Cd2VSbO6 in P21/c; r2SCAN+U; formation energy -1.80 eV/atom
Mg4 O16 Te3 W1 in C2, monoclinic; GGA-PBEsol; volume 11.1 Å³/atom
Ca5Pt in Pnma; r²SCAN; states at the Fermi level per eV per atom of its element (Ca 3d) 0.57; states at the Fermi level per eV per atom of its element (Pt 5d) 0.092
ZnAl2O4 spinel in Fd-3m, cubic, conduction electrons; r2SCAN + SOC; highest power factor over relaxation time (300 K) 2.5 ×10¹⁰ W/(m K² s); highest power factor over relaxation time (600 K) 7.0 ×10¹⁰ W/(m K² s); highest power factor over relaxation time (900 K) 13 ×10¹⁰ W/(m K² s)